Simulation summary

[r2SCAN] Hg₂Mg₂S₃Te [Cm]: cell volume = 427.1 Å³, number of formula units Z = 2
[PBE] MoPt₂Si₃ [Pmc2₁]: cell volume V = 179.5 Å³, number of atoms in the cell = 12
[r2SCAN] Pd₁₅PtZn₄ [P4/mmm]: unit cell volume = 292.0 Å³, number of atoms in the cell = 20
[LDA] rutile WO2 [P42/mnm]: cell volume V = 64.67 Å³, number of formula units Z = 2, volume per atom = 10.78 Å³
[PBEsol] LiIn [Fd3̄m]: unit cell volume (16 atoms) = 311.5 Å³, volume per atom = 19.47 Å³
[r2SCAN] Tl₂Hg₃S₄ [C2/c]: cell volume V = 968.8 Å³, number of atoms in the cell = 36
[rVV10] EuIrGe3 [I4mm]: unit cell volume = 207.5 Å³, number of formula units Z = 2
[RPBE] Nb [Fm-3m]: conventional cell volume = 75.93 Å³, number of atoms in the cell = 4
[LDA] Rb₂NaRhF₆ [Fm3̄m]: unit-cell volume (Z = 4) = 563.6 Å³, volume per atom = 14.09 Å³
[PBE+U] SrPr2MnO5 [I4/mcm]: unit-cell volume = 548.6 Å³, number of atoms in the cell = 36, volume per atom = 15.24 Å³
[PBE] Na₄SiGeO₆ [Cm]: conventional cell volume = 332.7 Å³, number of formula units Z = 2
[rVV10] NbW₄PtAl₂ [Pm]: cell volume = 129.6 Å³, number of atoms in the cell = 8
[optPBE-vdW] Ti₂Ta₂Cr [P1̄]: volume of the unit cell (Z = 1) = 82.19 Å³
[r²SCAN+rVV10] Rb2MgS3 [P-1]: unit cell volume = 353.3 Å³, number of formula units Z = 2
[r²SCAN0] Hf3ZrIr4As4 [P-43m]: unit cell volume = 223.5 Å³, number of atoms in the cell = 12
[PET-MAD-S 1.6 (machine-learned potential)] ScTaH₂ [Pmmm]: unit cell volume (4 atoms) = 45.17 Å³
[PBEsol] SbAsF₆ [Fdd2]: cell volume V = 2149 Å³, number of atoms in the cell = 128
[rev-vdW-DF2] AlBN₂ [Amm2]: conventional cell volume (8 atoms) = 85.17 Å³
[PBEsol] Ni2AuZn [I4/mmm]: volume of the conventional unit cell = 101.3 Å³, number of formula units Z = 2, volume per atom = 12.66 Å³
[LAK] TiO₂ [P4₂/nmc]: unit cell volume (Z = 2) = 60.77 Å³, volume per atom = 10.13 Å³
[r²SCANh] monoclinic GeP: volume of the unit cell (24 atoms) = 549.6 Å³, volume per atom = 22.90 Å³
[PET-OMat-S (machine-learned potential)] RuCoSi₂ [P4/mmm]: volume of the conventional unit cell (Z = 1) = 47.06 Å³
[PET-MAD-S 1.6 (machine-learned potential)] Ta₂VB₆ [R3̄m]: unit-cell volume (hexagonal axes, 27 atoms) = 234.9 Å³
[PET-MAD-S 1.6 (machine-learned potential)] Cd₃Se₂Te [P3m1]: cell volume V (6 atoms) = 185.5 Å³
[PET-OMat-S (machine-learned potential)] MgAl₂GeN₄ [I4̄2m]: cell volume V (Z = 2) = 181.2 Å³, volume per atom = 11.32 Å³
[r²SCAN+rVV10] K₂Cr₂SiSe₆ [C2/m]: volume of the conventional unit cell = 534.2 Å³, number of atoms in the cell = 22, volume per atom = 24.28 Å³
[r²SCAN+rVV10] GeTe₂ [I4̄2d]: unit cell volume (12 atoms) = 407.9 Å³
[r²SCAN+rVV10] ZnBr₂ [P6₃mc]: unit cell volume = 149.5 Å³, number of atoms in the cell = 6
[PBE+D3(BJ)] WMoS₂Se₂ [P3m1]: conventional cell volume = 110.9 Å³, number of atoms in the cell = 6
[PET-MAD-S 1.6 (machine-learned potential)] HfTi₄N₅ [Immm]: volume of the unit cell = 200.3 Å³, number of formula units Z = 2
[PBE] wurtzite HgS (remark: doubtful): unit cell volume (4 atoms) = 108.4 Å³
[PBEsol] SrMgAg₅ [I4̄m2]: volume of the unit cell (14 atoms) = 279.7 Å³